{"formula": "ordered InSe0.5S0.5", "sg": "P3m1", "xc": "r2SCAN and r2SCAN+rVV10", "remark": "signs depend on the cell's orientation", "electrons' part of the Pockels coefficient (r33) [pm/V]": -12.9, "electrons' part of the Pockels coefficient (r51) [pm/V]": 1.99, "electrons' part of the Pockels coefficient (r22) [pm/V]": 2.62, "electrons' part of the Pockels coefficient (r13) [pm/V]": 1.62}
{"formula": "Be2Sn2AsP3", "sg": "C2", "xc": "r2SCAN", "remark": "signs depend on the cell's orientation", "electrons' part of the Pockels coefficient (r61) [pm/V]": 0.93, "electrons' part of the Pockels coefficient (r43) [pm/V]": -1.15, "electrons' part of the Pockels coefficient (r41) [pm/V]": -0.66, "electrons' part of the Pockels coefficient (r32) [pm/V]": -1.15, "electrons' part of the Pockels coefficient (r12) [pm/V]": 0.98, "electrons' part of the Pockels coefficient (r52) [pm/V]": -0.72}
{"formula": "orthorhombic zinc silicon nitride", "xc": "r2SCAN", "remark": "signs depend on the cell's orientation", "electrons' part of the Pockels coefficient (r13) [pm/V]": 0.17, "electrons' part of the Pockels coefficient (r42) [pm/V]": 0.39, "electrons' part of the Pockels coefficient (r23) [pm/V]": 0.40, "electrons' part of the Pockels coefficient (r51) [pm/V]": 0.17, "electrons' part of the Pockels coefficient (r33) [pm/V]": -0.42}
{"formula": "Cd2ZnTe2Se", "sg": "Cmc21", "xc": "r2SCAN and r2SCAN+rVV10", "remark": "signs depend on the cell's orientation", "electrons' part of the Pockels coefficient (r33) [pm/V]": 3.71, "electrons' part of the Pockels coefficient (r13) [pm/V]": -1.58, "electrons' part of the Pockels coefficient (r23) [pm/V]": -1.58, "electrons' part of the Pockels coefficient (r42) [pm/V]": -1.57, "electrons' part of the Pockels coefficient (r51) [pm/V]": -1.61}
{"formula": "Ga7BN8", "sg": "Cm", "xc": "r2SCAN", "remark": "signs depend on the cell's orientation", "electrons' part of the Pockels coefficient (r11) [pm/V]": 0.33, "electrons' part of the Pockels coefficient (r42) [pm/V]": 0.05, "electrons' part of the Pockels coefficient (r21) [pm/V]": -0.20, "electrons' part of the Pockels coefficient (r62) [pm/V]": -0.19, "electrons' part of the Pockels coefficient (r23) [pm/V]": 0.05, "electrons' part of the Pockels coefficient (r31) [pm/V]": -0.22}
{"formula": "BiGaTe", "sg": "Cm", "xc": "r2SCAN and r2SCAN+rVV10", "remark": "signs depend on the cell's orientation", "electrons' part of the Pockels coefficient (r11) [pm/V]": 1.86, "electrons' part of the Pockels coefficient (r31) [pm/V]": 0.80, "electrons' part of the Pockels coefficient (r13) [pm/V]": 0.62, "electrons' part of the Pockels coefficient (r62) [pm/V]": -1.82, "electrons' part of the Pockels coefficient (r51) [pm/V]": 0.62, "electrons' part of the Pockels coefficient (r23) [pm/V]": 0.99}